First-principles data

DFT-r2SCAN run on Ba2PdWO6 [I4/mmm], no spin finished: atomic volume = 14 A^3/atom